{"compound": "TiGeO4", "space_group": "Cmmm", "system": "temperature: 300", "method": "r²SCAN+U", "lattice thermal conductivity along c at 300 K by the Boltzmann equation in r2SCAN+U [W/(m K)]": 32.09, "rise in the lattice thermal conductivity in r2SCAN+U at 300 K with one isotope of each element [%]": 1.8}